Simulation summary

Within r²SCAN, LaSF (#187) is found to have a unit-cell volume of 59.55 Å³ and a number of formula units Z of 1.